## Ti6CoAg (No. 139)
PBEsol results
volume of the unit cell: 247.8 Å³
number of atoms in the cell: 16
volume per atom: 15.49 Å³

## InHgBi2As2 (No. 6)
LDA results
volume of the conventional unit cell (6 atoms): 153.6 Å³
volume per atom: 25.61 Å³

## Na2Li2SrP2 (No. 166)
r²SCAN results
unit-cell volume (hexagonal axes): 438.1 Å³
number of atoms in the cell: 21
volume per atom: 20.86 Å³

## CaAl2O4 (calcium monoaluminate) (No. 11)
r²SCAN results
unit cell volume (Z = 2): 150.8 Å³
volume per atom: 10.77 Å³

## Na6Ho8O12(O2)3 (No. 14)
r2SCAN0 results
unit cell volume: 849.3 Å³
number of formula units Z: 2

## NbMo3Se6Te2 (No. 156)
rev-vdW-DF2 results
conventional cell volume: 263.2 Å³
number of formula units Z: 1

## wurtzite aluminium nitride (No. 186)
HSEsol results
volume of the conventional unit cell (4 atoms): 41.00 Å³

## B2 iron rhodium (No. 221)
r²SCAN results
cell volume: 26.79 Å³
number of formula units Z: 1

## Te4Sb3AsBr4 (No. 8)
HSE06+D3(BJ) results
volume of the conventional unit cell: 730.3 Å³
number of formula units Z: 2

## B11 TiAu (No. 129)
PBEsol results
cell volume: 65.71 Å³
number of atoms in the cell: 4
volume per atom: 16.43 Å³

## ZrPtS4 (P2/m)
PBE+D3(BJ) results
conventional cell volume (Z = 1): 118.1 Å³

## ZrTiAg2In2 (P-4m2)
SG4 results
unit cell volume: 127.4 Å³
number of atoms in the cell: 6

## La2Mo5N9 (No. 123)
r²SCAN results
unit cell volume (16 atoms): 197.0 Å³
volume per atom: 12.31 Å³

## wurtzite indium monophosphide (No. 186)
PBE results
unit-cell volume (4 atoms): 106.1 Å³
volume per atom: 26.52 Å³

## InGaAlAs3 (No. 156)
PBEsol results
unit cell volume: 147.2 Å³
number of atoms in the cell: 6
volume per atom: 24.54 Å³

## BaMg2F6 (P-31m)
HSE06 results
unit cell volume: 135.5 Å³
number of formula units Z: 1

## Pb4SSeTe2 (No. 10)
PET-OMat-S (machine-learned potential) results
unit-cell volume (8 atoms): 255.0 Å³

## CdSnAsP (No. 24)
r2SCAN+rVV10 results
unit cell volume: 424.5 Å³
number of atoms in the cell: 16
volume per atom: 26.53 Å³

## MgAg (No. 166)
MACE-MPA-0 (machine-learned potential) results
cell volume V (hexagonal axes, 6 atoms): 111.0 Å³

## Be2Si2As3P (No. 6)
SevenNet-0 (machine-learned potential) results
cell volume: 148.9 Å³
number of formula units Z: 1
volume per atom: 18.61 Å³

## PdPt2Br6 (C2/c)
r2SCAN+rVV10 results
volume of the unit cell (Z = 4): 976.3 Å³

## Sr2ScBiSn2O9 (No. 65)
r²SCAN results
cell volume V (30 atoms): 403.5 Å³

## PtRu2Ni (No. 187)
r²SCAN results
volume of the unit cell (4 atoms): 53.45 Å³
volume per atom: 13.36 Å³

## In2GaAs3 (No. 119)
rSCAN results
cell volume V (Z = 2): 317.9 Å³